Computed values

| compound | space group | theory | result |
|---|---|---|---|
| Y3Bi2As | P-3m1 | r2SCAN+rVV10 | band center ε_4s − E_F of occupied As states -10.78 eV; number of electrons in occupied 4p states per As atom 4.0; band center ε_4p − E_F of occupied As states -2.77 eV |
| rhombohedral CsAmTe2 | R-3m, no. 166 | r2SCAN+rVV10 | band center ε_5s − E_F of occupied Te states -10.25 eV; number of electrons in occupied 5p states per Te atom 4.6; band center ε_5p − E_F of occupied Te states -1.70 eV |
| MnAlCr2Se6 | R3 | r²SCAN | band center ε_4p − E_F of occupied Se states -3.18 eV |
| Y6GeAs2Te3 | C2/m | r2SCAN+rVV10 | band center ε_4s − E_F of occupied As states -11.35 eV; number of electrons in occupied 4p states per As atom 4.0; band center ε_4p − E_F of occupied As states -3.27 eV; number of electrons in occupied 5s states per Te atom 1.6; band center ε_5s − E_F of occupied Te states -12.43 eV; number of electrons in occupied 5p states per Te atom 4.6 |
| tetragonal DyNi4As2 | P4_2/mnm, no. 136 | r²SCAN | band center ε_4p − E_F of occupied As states -4.79 eV |
| monoclinic SnIrSe4 | C2/m, no. 12 | r2SCAN+rVV10 | band center ε_4p − E_F of occupied Se states -2.84 eV |
| La6As2Te3S | C2/m | r2SCAN+rVV10 | band center ε_3p − E_F of occupied S states -4.68 eV |
| monoclinic La6P5Se | C2/m, no. 12 | r2SCAN+rVV10 | band center ε_4p − E_F of occupied Se states -3.82 eV |
| tetragonal UPTe | I4/mmm, no. 139 | r²SCAN | band center ε_5s − E_F of occupied Te states -11.21 eV; number of electrons in occupied 5p states per Te atom 4.2; band center ε_5p − E_F of occupied Te states -2.86 eV |
| monoclinic La6SbAs2P3 | C2/m, no. 12 | r2SCAN+rVV10 | band center ε_3p − E_F of occupied P states -1.74 eV |
| monoclinic KCaPu2Br8 | P2/m, no. 10 | r2SCAN+U | band center ε_4p − E_F of occupied Br states -4.34 eV |
| rhombohedral Y8P3Te4Se | R-3m, no. 166 | r2SCAN+rVV10 | band center ε_5p − E_F of occupied Te states -3.98 eV; number of electrons in occupied 4p states per Se atom 4.6; band center ε_4p − E_F of occupied Se states -5.08 eV |